Computed values

Compound, Space group, Method, Remark, Result
TlAgTiTe₃, P2₁/m, r²SCAN+rVV10, -, volume of the unit cell (Z = 2) 335.3 Å³
LaLuSe₃, Pnma, BLYP, -, unit cell volume (Z = 4) 590.6 Å³; volume per atom 29.53 Å³
VW₃, Immm, r²SCAN, -, unit cell volume 121.7 Å³; number of formula units Z 2
cubic Laves phase NbCr₂, -, AM05, -, cell volume 322.5 Å³; number of formula units Z 8; volume per atom 13.44 Å³
Al₂PAs, R3m, DFT-LDA, -, conventional cell volume (hexagonal axes) 508.3 Å³; number of formula units Z 6; volume per atom 21.18 Å³
GaAlTe₂, I4/mcm, r²SCAN, -, unit cell volume 463.4 Å³; number of atoms in the cell 16
KMnCl₂, P4/mmm, r²SCAN+U, -, volume of the conventional unit cell 215.1 Å³; number of atoms in the cell 8
TaMo₂N₃, R32, rSCAN, -, unit cell volume (hexagonal axes) 185.7 Å³; number of atoms in the cell 18
SrGe₂Te₃, P3̄m1, GGA-PBEsol, -, unit-cell volume (6 atoms) 174.6 Å³
WOBr₄ (tungsten(VI) oxytetrabromide), I4, DFT-LDA, doubtful, cell volume (12 atoms) 273.9 Å³
Mg₆AgSn, P4/mmm, r²SCAN, -, unit cell volume 168.5 Å³; number of atoms in the cell 8
delta-WN, P-6m2, r²SCAN, -, unit cell volume (2 atoms) 20.50 Å³
CaSiCl₆, R3̄, HSE, -, "cell volume V (hexagonal axes, 24 atoms) 581.7 Å³"
ErCuAs2, P4/nmm, GGA-PBE, not the ground state, unit cell volume 151.1 Å³; number of formula units Z 2
NaTbSe₂, R3̄m, PET-OMat-S (machine-learned potential), -, "cell volume (hexagonal axes, 12 atoms) 315.2 Å³"
hcp aluminum, P6₃/mmc, GGA-PBEsol, -, unit-cell volume 32.63 Å³; number of atoms in the cell 2
ThFe₂Ge₂, I4/mmm, r²SCAN, -, cell volume V (Z = 2) 176.4 Å³
MgAl₂O₄ (magnesium aluminum oxide), R3̄m, r²SCAN, -, "unit cell volume (hexagonal axes, 21 atoms) 217.6 Å³"
MgZr₄C₅, I4/m, r²SCAN, -, cell volume (Z = 2) 260.8 Å³
SrZnO₂ (strontium zinc oxide), I4̄2d, r²SCAN, -, unit cell volume 227.4 Å³; number of formula units Z 4; volume per atom 14.21 Å³
BaSr₂SnSe₄, P4/mmm, r²SCAN, -, volume of the conventional unit cell (8 atoms) 253.3 Å³; volume per atom 31.66 Å³
Zr₆Cr₃NiIr₂, Cmmm, SevenNet-0 (machine-learned potential), -, unit cell volume (24 atoms) 412.2 Å³
TiBiSc₂O₆, R3, PET-OMat-S (machine-learned potential), -, volume of the conventional unit cell (hexagonal axes) 381.9 Å³; number of formula units Z 3
La₂InGaO₆, R3, GGA-PBEsol, -, unit cell volume (hexagonal axes) 417.1 Å³; number of atoms in the cell 30